First-principles data

compound	symmetry	method	plasma energy [eV]	root mean square Fermi speed [×10⁶ m/s]	states of both spins at Fermi level [per eV per atom]	electron phonon coupling lambda	transport electron phonon coupling	phonon energy below which half of the transport coupling lies [meV]
Zr8C5N3	R-3m	DFT (r2SCAN)	5.7	0.86	0.21	0.42	0.50	36